DFT results

cubic CaF2(111)/tetragonal Sr4P2O(110) stack by r2SCAN+rVV10 -> work of separation 0.320 J/m², shortest distance across 2.56 Å, interface dipole -0.241 eV
tetragonal AgAlS2(110)/monoclinic AlNbO4(110) stack by r2SCAN+rVV10 -> work of separation 0.947 J/m², shortest distance across 1.82 Å, interface dipole 0.897 eV
Al(001)–Mg-terminated cubic perovskite-structured KMgF3(001) interface by r2SCAN+rVV10 (remark: this method failed a lab check: a work of adhesion's change between two substrates) -> work of separation 0.350 J/m², work of adhesion (at most twice the metal's surface energy) 0.353 J/m², contact angle 135 degrees
hexagonal Hf(0001)/rhombohedral Ba3V2O8(0001) stack by r2SCAN+rVV10 (remark: this method failed a lab check: work of separation) -> work of separation 1.15 J/m²